{"compound": "Sr2Ru", "space_group": "Fm-3m", "method": "PET-OMat-S (machine-learned potential)", "conventional cell volume (Z = 4) [Å³]": 387.8}
{"compound": "ThNbGe2", "space_group": "Pnma", "method": "r2SCAN+rVV10", "conventional cell volume [Å³]": 336.0, "number of formula units Z": 4}
{"compound": "AlB2PAs2", "space_group": "Imm2", "method": "HSE12s", "conventional cell volume (Z = 2) [Å³]": 187.4}
{"compound": "ordered Sn0.25Ge0.75", "space_group": "Imm2", "method": "PBEsol", "conventional cell volume [Å³]": 410.0, "number of atoms in the cell": 16}
{"compound": "Ta2SiGe", "space_group": "Cmmm", "method": "OFR2", "conventional cell volume [Å³]": 128.1, "number of formula units Z": 2, "volume per atom [Å³]": 16.01}
{"compound": "Ti5B6H6", "space_group": "P-6m2", "method": "PBE", "conventional cell volume (17 atoms) [Å³]": 123.2}
{"compound": "CdIn32Sn8S31", "space_group": "P1", "method": "HSEsol", "conventional cell volume [Å³]": 1891, "number of atoms in the cell": 72, "volume per atom [Å³]": 26.27}
{"compound": "AlB3N2As2", "space_group": "Cmm2", "method": "PBEsol", "conventional cell volume (Z = 2) [Å³]": 169.8}
{"compound": "Ag2BiSbO4", "space_group": "C2", "method": "LDA", "remark": "doubtful: it relaxed to a cell whose proportions differ from the given one's by over 8%", "conventional cell volume (Z = 2) [Å³]": 250.4, "volume per atom [Å³]": 15.65}
{"compound": "magnesium zirconate (MgZrO3)", "space_group": "R-3", "method": "AM05", "conventional cell volume (hexagonal axes) [Å³]": 347.3, "number of atoms in the cell": 30}
{"compound": "Ag2PbGeSe4", "space_group": "Ama2", "method": "MACE-MPA-0 (machine-learned potential)", "conventional cell volume [Å³]": 826.3, "number of atoms in the cell": 32, "volume per atom [Å³]": 25.82}
{"compound": "CdZrN2", "space_group": "R-3m", "method": "LAK", "conventional cell volume (hexagonal axes, Z = 3) [Å³]": 160.5, "volume per atom [Å³]": 13.37}
{"compound": "Zr8Cu2GaPd", "space_group": "P422", "method": "PBEsol", "conventional cell volume (Z = 1) [Å³]": 228.3, "volume per atom [Å³]": 19.03}
{"compound": "cadmium silicon arsenide (CdSiAs2)", "space_group": "P-4m2", "method": "r2SCAN+rVV10", "conventional cell volume (4 atoms) [Å³]": 94.96}
{"compound": "ordered TiW0.5Mo0.5C2", "space_group": "R3m", "method": "PET-OMat-S (machine-learned potential)", "conventional cell volume (hexagonal axes) [Å³]": 247.6, "number of atoms in the cell": 24}
{"compound": "WReS4", "space_group": "P-6m2", "method": "r2SCAN+D3(BJ)", "conventional cell volume (6 atoms) [Å³]": 108.2, "volume per atom [Å³]": 18.04}
{"compound": "In7P3As3Sb", "space_group": "R3m", "method": "GFN1-xTB (tight binding)", "conventional cell volume (hexagonal axes, 42 atoms) [Å³]": 1183}
{"compound": "BeIBr", "space_group": "Pmm2", "method": "rev-vdW-DF2", "conventional cell volume (3 atoms) [Å³]": 82.89}
{"compound": "NaCrSi2O6", "space_group": "C2/c", "method": "rev-vdW-DF2", "conventional cell volume [Å³]": 424.0, "number of atoms in the cell": 40}
{"compound": "LiBiTeO6", "space_group": "P4_2nm", "method": "r2SCAN+rVV10", "conventional cell volume [Å³]": 208.1, "number of formula units Z": 2, "volume per atom [Å³]": 11.56}
{"compound": "MgZn7O8", "space_group": "P3m1", "method": "r²SCAN", "conventional cell volume [Å³]": 189.0, "number of formula units Z": 1, "volume per atom [Å³]": 11.81}
{"compound": "Mg5Cd3", "space_group": "Cmmm", "method": "PBEsol", "conventional cell volume [Å³]": 336.5, "number of formula units Z": 2, "volume per atom [Å³]": 21.03}
{"compound": "EuMnSbF", "space_group": "Pmmn", "method": "PBEsol", "conventional cell volume [Å³]": 156.1, "number of formula units Z": 2}
{"compound": "AgBi2Te4", "space_group": "P3m1", "method": "r2SCAN+rVV10", "conventional cell volume [Å³]": 1320, "number of atoms in the cell": 42, "volume per atom [Å³]": 31.44}
{"compound": "HfCoAs", "space_group": "Pnma", "method": "r²SCAN", "conventional cell volume [Å³]": 175.7, "number of atoms in the cell": 12}
{"compound": "Mn2SbP2", "space_group": "P6_3/mmc", "method": "rev-vdW-DF2", "conventional cell volume [Å³]": 155.7, "number of formula units Z": 2}
{"compound": "Ir2Cu5", "space_group": "R-3m", "method": "PBEsol", "conventional cell volume (hexagonal axes, Z = 3) [Å³]": 261.4}
{"compound": "RbPbBiTeO6", "space_group": "Pmn2_1", "method": "r²SCAN", "conventional cell volume [Å³]": 307.8, "number of atoms in the cell": 20}
{"compound": "CrB", "space_group": "Cmcm", "method": "r2SCAN-L", "conventional cell volume (8 atoms) [Å³]": 66.32, "volume per atom [Å³]": 8.290}
{"compound": "Cu3As", "space_group": "Pm-3n", "method": "MS-PBEl", "conventional cell volume [Å³]": 102.9, "number of formula units Z": 2}
{"compound": "RbLiHgTe2", "space_group": "I-4m2", "method": "r²SCAN", "conventional cell volume [Å³]": 326.0, "number of formula units Z": 2}
{"compound": "RuNiAl2", "space_group": "P4/mmm", "method": "PBEsol", "conventional cell volume [Å³]": 50.31, "number of atoms in the cell": 4, "volume per atom [Å³]": 12.58}